{"compound": "Li2FeNiH6", "space_group": "Fm-3m", "method": "r2SCAN", "volume [Å³/atom]": 7}
{"compound": "zinc-blende gallium monoarsenide", "system": "shear strain of +2.25% between the [110] and [001] directions", "method": "PBE", "remark": "doubtful: the gap is so narrow that the bands may be crossed or inverted", "computed band gap [eV]": 0.0, "lab value": "unstrained GaAs (sphalerite, F-43m): band gap 1.42 eV (298 K)"}
{"compound": "orthorhombic Mn₃MgTe₄", "space_group": "Pmma", "method": "r2SCAN+rVV10", "computed band gap [eV]": 0.9}
{"compound": "hexagonal FeB₃O₆", "space_group": "P6₃/mmc", "method": "r2SCAN+U", "density [g/cm³]": 2.42, "energy above competing phases [meV/atom]": 81}